DFT results

[r²SCAN] Ba2FeNi2N2 (Cmce): energy above hull = 64 meV/atom, cohesive energy = 4.42 eV/atom, states at Fermi level = 0.34 per eV per atom, unenhanced Sommerfeld coefficient = 5.60 mJ/(mol K²), density = 5.67 g/cm³
[r²SCAN] Mn3V3Se8 (R-3m): energy above hull = 39 meV/atom, cohesive energy = 4.05 eV/atom, states at Fermi level = 0.62 per eV per atom, unenhanced Sommerfeld coefficient = 20.3 mJ/(mol K²), density = 5.14 g/cm³
[r²SCAN] ScZr2 (C2/m): energy above hull = 17 meV/atom, cohesive energy = 5.13 eV/atom, states at Fermi level = 0.87 per eV per atom, unenhanced Sommerfeld coefficient = 6.18 mJ/(mol K²), density = 5.30 g/cm³
[r²SCAN] Rh2CrSn (P4/mmm): energy above hull = 69 meV/atom, cohesive energy = 4.75 eV/atom, states at Fermi level = 0.57 per eV per atom, unenhanced Sommerfeld coefficient = 5.40 mJ/(mol K²), density = 10.19 g/cm³, formation energy with spin-orbit coupling = -0.341 eV/atom
[r2SCAN+rVV10] K(NH3)2S (C2/c): energy above hull = 53 meV/atom, cohesive energy = 3.23 eV/atom, states at Fermi level = 0.00 per eV per atom, unenhanced Sommerfeld coefficient = 0.0 mJ/(mol K²), density = 1.55 g/cm³
[r²SCAN] La2PdGa10 (I4/mmm): energy above hull = 0.0 meV/atom, cohesive energy = 3.69 eV/atom, states at Fermi level = 0.24 per eV per atom, unenhanced Sommerfeld coefficient = 7.3 mJ/(mol K²), density = 7.07 g/cm³
[r²SCAN] Ru2Sn13 (P-1): energy above hull = 166 meV/atom, cohesive energy = 3.57 eV/atom, states at Fermi level = 0.39 per eV per atom, unenhanced Sommerfeld coefficient = 13.8 mJ/(mol K²), density = 7.56 g/cm³, formation energy with spin-orbit coupling = 0.096 eV/atom
[r²SCAN] MnSc3N4 (Cmmm): energy above hull = 70 meV/atom, cohesive energy = 6.02 eV/atom, states at Fermi level = 0.08 per eV per atom, unenhanced Sommerfeld coefficient = 1.52 mJ/(mol K²), density = 4.68 g/cm³